Calculated properties

BaZnGe [P63/mmc], +2.4% biaxial strain in the (0001) plane
functional: HSE06
density of states within about 0.2 eV of the Fermi level: 0.069 states/eV per atom
energy relative to the unstrained cell: 9.832 meV/atom
mean in-plane stress, positive in tension: 2.274 GPa

Nb3TiGe2Sn2 [#156]
functional: HISS
density of states within about 0.2 eV of the Fermi level: 0.369 states/eV per atom

WZnAl2 [I-4m2]
functional: SOGGA
density of states within about 0.2 eV of the Fermi level: 0.142 states/eV per atom

V3B4 [Immm], -2% uniaxial strain along [100]
functional: r²SCAN
density of states within about 0.2 eV of the Fermi level: 0.388 states/eV per atom
energy relative to the unstrained cell: 6.771 meV/atom
uniaxial stress, positive in tension: -12.97 GPa

TiPtRu2 [#11]
functional: HSE06
density of states within about 0.2 eV of the Fermi level: 0.677 states/eV per atom

Rh3Al4 [R-3m], (0001) surface, 6.7 Å film
functional: HSE06
density of states within about 0.2 eV of the Fermi level: 0.411 states/eV per atom

Co3Pd4Ni [Pmm2], +1% uniaxial strain along [010]
functional: HSE06
density of states within about 0.2 eV of the Fermi level: 0.382 states/eV per atom
spin polarisation near the Fermi level: -46.85 %
largest spin moment on one atom: 2.439 μB

WNi2(110) slab [#71], 6.4 Å thick film
functional: HISS
density of states within about 0.2 eV of the Fermi level: 0.431 states/eV per atom